Within HSEsol, CdPb2SeTe2 (space group I-4m2) (in the CdHg2SeTe2 lattice) is found to have a calculated smallest direct gap of 0.696 eV. Mg2SeTe (space group R3m) was studied in HSE12, where its calculated smallest direct gap equals 2.884 eV. ordered Zn0.5Hg0.5Se (space group P21/m) (in the ZnHgS2 lattice) was studied in HSE06 hybrid DFT, where its calculated smallest direct gap equals 1.058 eV. CaZrO3 (calcium zirconate) (space group Pm-3m) (in the CaGeO3 lattice) was studied in DFT (PBEsol), where its calculated smallest direct gap equals 2.949 eV.